First-principles data

Bi2O2S (Pnnm), interstitial P; r²SCAN, against HSE06's band edges; depth ΔE of the deepest defect level from the closer of Ec and Ev 0.28 eV